Calculated properties

Task: estimate the r²SCAN result for hexagonal ScGaCO in P6_3mc.
Answer: cell volume V (Z = 2) 96.08 Å³

Task: estimate the MACE-MPA-0 (machine-learned potential) result for tetragonal Hf2ZrTiO8 in I-42m.
Answer: cell volume V 269.3 Å³ and number of formula units Z 2

Q: What does GGA-PBE give for L12 Fe3Ga in Pm-3m?
A: The cell volume V (Z = 1) is 49.06 Å³.

Task: estimate the r²SCAN result for hexagonal WCrP2 in P-6m2.
Answer: cell volume V 56.92 Å³ and number of formula units Z 1

Q: What does GGA-PBEsol give for fluorite-type PtGa2?
A: The cell volume V is 208.8 Å³ and the number of atoms in the cell is 12.

Task: estimate the GGA-PBEsol result for tetragonal Mn5Ga2Al in I4/mmm (remark: not the ground state).
Answer: cell volume V 195.0 Å³, number of formula units Z 2 and volume per atom 12.19 Å³

Task: estimate the GGA-PBE result for hexagonal Na8InHg3Pb4 in P-6m2.
Answer: cell volume V 487.4 Å³ and number of formula units Z 1

Q: What does HSE06+D3 give for orthorhombic BiSI in Pnma?
A: The cell volume V is 343.6 Å³ and the number of atoms in the cell is 12.

Task: estimate the vdW-DF-C09 result for trigonal SrZn2P2 in P-3m1.
Answer: cell volume V (5 atoms) 101.1 Å³ and volume per atom 20.21 Å³

Q: What does r²SCAN+rVV10 give for orthorhombic MgMoTeO6 in P2_12_12?
A: The cell volume V is 232.2 Å³ and the number of formula units Z is 2.

Q: What does r²SCAN give for tetragonal Li4RhO4 in I4/m?
A: The cell volume V is 186.4 Å³ and the number of formula units Z is 2.

Task: estimate the GGA-PBEsol result for orthorhombic ScPdGa in Pnma.
Answer: cell volume V 202.2 Å³ and number of atoms in the cell 12